* orthorhombic nickel zinc oxide Ni11Zn2O13 (space group Immm, No. 71): PBE+U unit cell volume (Z = 2) 494.0 Å³
* Cu3Au-type MgPt3: r2SCAN+rVV10 volume of the unit cell 60.22 Å³, number of formula units Z 1
* orthorhombic Al2BaB2O7 (space group Cmcm, No. 63): SevenNet-l3i5 (machine-learned potential) volume of the conventional unit cell 593.2 Å³, number of formula units Z 4
* triclinic FeCuBr2I2 (space group P1, No. 1): PET-OMat-S (machine-learned potential) cell volume V (6 atoms) 215.7 Å³, volume per atom 35.94 Å³
* trigonal ordered AlSe0.75S0.25 (space group P3m1, No. 156): PBE+D3 cell volume V (8 atoms) 195.0 Å³, volume per atom 24.38 Å³
* hexagonal ordered Ta0.2Nb0.8N (space group P-6m2, No. 187): GGA-PBE volume of the conventional unit cell 109.3 Å³, number of atoms in the cell 10
* Cs3Rh6Bi2As4 (space group I4/mmm): r²SCAN cell volume 775.2 Å³, number of formula units Z 2
* rhombohedral WIn2TlO3F3 (space group R3, No. 146): HSE conventional cell volume (hexagonal axes, 30 atoms) 557.3 Å³
* AlB3As4 (space group R3m): GFN1-xTB (tight binding) unit cell volume (hexagonal axes) 360.7 Å³, number of formula units Z 3, volume per atom 15.03 Å³
* hexagonal Pd6Ge2S (space group P-62m, No. 189): MACE-MPA-0 (machine-learned potential) (remark: doubtful: it relaxed to a cell whose proportions differ from the given one's by over 8%) unit cell volume (Z = 1) 138.5 Å³
* triclinic silver iron chloride AgFeCl6 (space group P-1, No. 2): r2SCAN+rVV10 volume of the unit cell (Z = 2) 376.5 Å³, volume per atom 23.53 Å³
* orthorhombic thallium neptunium iodide Tl3NpI8 (space group C222, No. 21): r2SCAN+U cell volume 1138 Å³, number of formula units Z 2